Simulation summary

Within r²SCAN+rVV10, the TaO₂(110) [P4₂/mnm]/TiO₂(100) [P4₂/mnm] interface is found to have a shortest distance across the interface of 1.91 Å.
Within r²SCAN+rVV10, the PtSe₂(0001) [P3̄m1]/YScO₃(110) [Pnma] interface is found to have a shortest distance across the interface of 2.84 Å and an interface dipole of 0.356 eV.
Within r²SCAN+rVV10, the LaZn₅(101̄0) [P6/mmm]/La₂Si₂O₇(001) [P2₁/c] interface is found to have a shortest distance across the interface of 2.06 Å and an interface dipole of 1.61 eV.
Within r²SCAN+rVV10, Cmcm Nb2B3(010) on Pnma MgB4(101) is found to have a shortest distance across the interface of 1.83 Å and an interface dipole of 1.54 eV.
Within r²SCAN+rVV10, Fm-3m HoTe(100) on F-43m GaAs(110) is found to have a shortest distance across the interface of 2.73 Å and an interface dipole of -0.98 eV.
Within r²SCAN+rVV10, the VN(100) [Fm3̄m]/Ba₂SnO₄(001) [I4/mmm] interface is found to have a shortest distance across the interface of 2.38 Å and an interface dipole of 2.32 eV.
the NiSi(001) [Pnma]/Zr₃GeO₈(001) [I4̄2m] interface was studied in r²SCAN+rVV10, where its shortest distance across the interface equals 1.64 Å and its interface dipole equals 0.77 eV.
the Ti₂AlC(0001) [P6₃/mmc]/GeTe(111) [Fm3̄m] interface was studied in r²SCAN+rVV10, where its shortest distance across the interface equals 2.69 Å and its interface dipole equals 0.47 eV.
the Cu(111) [Fm3̄m]/ThSe₂(001) [Pnma] interface was studied in r²SCAN+rVV10, where its shortest distance across the interface equals 2.51 Å and its interface dipole equals 0.916 eV.
the TaO₂(100) [P4₂/mnm]/Si₂N₂O(100) [Cmc2₁] interface, fit 2 was studied in r²SCAN+rVV10, where its shortest distance across the interface equals 1.68 Å.
Within r²SCAN+rVV10, the Pt(100) [Fm3̄m]/CaGa₄O₇(110) [C2/c] interface, fit 2 is found to have a shortest distance across the interface of 2.02 Å and an interface dipole of 0.863 eV.
the Nb₃Si₂(110) [P4/mbm]/Zn₂SnO₄(010) [Imma] [spinel (110)] interface was studied in r²SCAN+rVV10, where its shortest distance across the interface equals 1.67 Å and its interface dipole equals 0.693 eV.
Within r²SCAN+rVV10, I41md NbP(001) on P63/mcm Y5Si3(10-10) is found to have a shortest distance across the interface of 2.60 Å and a contact potential difference of 0.0420 eV.
the HfB₂(101̄1) [P6/mmm]/ZnCl₂(010) [Pna2₁] interface was studied in r²SCAN+rVV10, where its shortest distance across the interface equals 1.93 Å and its interface dipole equals -1.04 eV.
the Ti₂GaN(0001) [P6₃/mmc]/GdGaO₃(110) [Pnma] interface was studied in r²SCAN+rVV10, where its shortest distance across the interface equals 2.02 Å and its interface dipole equals 0.782 eV.
Within r²SCAN+rVV10, P4/mmm TaRu(110) on Cmc21 Si2N2O(010) is found to have a shortest distance across the interface of 1.95 Å and an interface dipole of -0.727 eV.
the TiN(100) [Fm3̄m]/ZnAl₂Te₄(100) [I4̄] interface was studied in r²SCAN+rVV10, where its shortest distance across the interface equals 2.77 Å and its interface dipole equals -2.74 eV.
Pmmn Cu3Sn(100) on C2/c Ta2O5(100) was studied in r²SCAN+rVV10, where its shortest distance across the interface equals 2.07 Å and its interface dipole equals 0.07 eV.
P42/mnm MoO2(100) on F-43m CdSe(110) was studied in r²SCAN+rVV10, where its shortest distance across the interface equals 2.19 Å and its interface dipole equals -0.19 eV.
P63/mmc Er(0001) on P63/mmc WS2(0001) was studied in r²SCAN+rVV10, where its shortest distance across the interface equals 2.69 Å and its interface dipole equals -1.21 eV.
Within r²SCAN+rVV10, the V₃Si(100) [Pm3̄n]/NiF₂(100) [P4₂/mnm] interface is found to have a shortest distance across the interface of 1.94 Å and an interface dipole of -1.87 eV.
the Cr(110) [Im3̄m]/ZnTe(110) [F4̄3m] interface was studied in r²SCAN+rVV10, where its shortest distance across the interface equals 2.50 Å and its interface dipole equals 0.431 eV.
P3221 SiO2(10-10) on P42/mnm Bi2MgO6(101) was studied in r²SCAN+rVV10, where its shortest distance across the interface equals 1.58 Å.
Within r²SCAN+rVV10, the LiTa₃O₈(110) [C2/c]/SiO₂(001) [P4₃2₁2] interface is found to have a shortest distance across the interface of 1.61 Å.